First-principles data

rhombohedral Al1 Se1 [R3m] by r²SCAN+rVV10 -> bulk modulus B_0 31 GPa
pyrite-type RhTe2 by r²SCAN -> bulk modulus B_0 103 GPa
tetragonal Co1 Mn1 P2 Y1 [I-4m2] by r²SCAN -> bulk modulus B_0 152 GPa
monoclinic Br3 O1 Ta1 [P2_1/m] by r²SCAN -> bulk modulus B_0 20 GPa
BaSrRu2Ge2 [P4mm] by r²SCAN -> bulk modulus B_0 31 GPa
tetragonal Cs2 F6 K1 Mn1 [I4/mmm] by r²SCAN+U -> bulk modulus B_0 39 GPa
orthorhombic Co1 Ge2 Pr1 [Cmcm] by r²SCAN -> bulk modulus B_0 96 GPa
tetragonal Ca3 Y1 Zn4 [P4/mmm] by r²SCAN -> bulk modulus B_0 42 GPa
monoclinic Ba1 Ca1 N3 Ta1 [P2_1] by r²SCAN -> bulk modulus B_0 92 GPa
TiAgAl [P63/mmc] by LDA -> bulk modulus B_0 135 GPa
hexagonal Co1 Ge1 Mn1 [P-62m] by r²SCAN -> bulk modulus B_0 144 GPa
Na2HfI6 [R-3] by PET-OMat-S+D3(BJ) (machine-learned potential) -> bulk modulus B_0 13 GPa
CaGaAlSe4 [Ama2] by r²SCAN+rVV10 -> bulk modulus B_0 40 GPa
pseudolyonsite (Cu3V2O8) by r²SCAN -> bulk modulus B_0 80 GPa [measured: Cu3V2O8 (phase not stated): bulk modulus 52 GPa]
monoclinic As1 C1 F5 N2 O1 Te2 [P2_1/c] by SevenNet-0+D3(BJ) (machine-learned potential) (remark: doubtful: it relaxed to a cell whose proportions differ from the given one's by over 8%) -> bulk modulus B_0 14 GPa
tetragonal Bi1 Fe1 O4 [I4_1/a] by PBEsol -> bulk modulus B_0 122 GPa
monoclinic Cu2 Ge1 Hg1 S1 Se1 Te2 [Cm] by PET-OMat-S (machine-learned potential) -> bulk modulus B_0 50 GPa
orthorhombic La4 N4 Pd1 Pt1 [Cmmm] by r²SCAN -> bulk modulus B_0 122 GPa
1T-ZrSe2 by r²SCAN+rVV10 -> bulk modulus B_0 34 GPa
triclinic C6H5N2Cl [P-1] by r²SCAN+rVV10 -> bulk modulus B_0 14 GPa
tetragonal Al1 B1 Li2 Se4 [I-4] by PET-OMAD-S+D3(BJ) (machine-learned potential) -> bulk modulus B_0 50 GPa
In4Bi3Sb [P-43m] by r²SCAN+rVV10 -> bulk modulus B_0 40 GPa
trigonal Ba1 Na2 S2 [P-3m1] by r²SCAN+rVV10 -> bulk modulus B_0 38 GPa
orthorhombic B2 Ba1 S6 [Cmce] by r²SCAN -> bulk modulus B_0 32 GPa
cubic Ir7 Si1 [Fm-3m] by r²SCAN -> bulk modulus B_0 353 GPa
monoclinic Ca2 Mo1 O6 Ta1 [P2_1/c] by r²SCAN+U+rVV10 -> bulk modulus B_0 179 GPa
hexagonal Au2 Mg3 Sr1 [P6/mmm] by r²SCAN -> bulk modulus B_0 56 GPa
BaPd2InSi [P4/nmm] by r²SCAN -> bulk modulus B_0 81 GPa
monoclinic Cd5 Hg1 S5 Se1 [Cm] by PET-OMat-S+D3(BJ) (machine-learned potential) -> bulk modulus B_0 57 GPa
orthorhombic Cl1 La1 O4 W1 [Pnma] by r²SCAN -> bulk modulus B_0 76 GPa
hexagonal Al3 C6 Zr4 [P6_3/mmc] by r²SCAN -> bulk modulus B_0 209 GPa
monoclinic Ba2 In2 Sn3 [C2/m] by r²SCAN -> bulk modulus B_0 36 GPa